First-principles data

Task: estimate the DFT (r2SCAN) result for ScMg2Sn (P4/mmm, no. 123).
Answer: volume of the unit cell 86.48 Å³ and number of formula units Z 1

Q: What does DFT (r2SCAN) give for Pd5PtIn2 (Pbam, no. 55)?
A: The unit cell volume (16 atoms) is 256.3 Å³.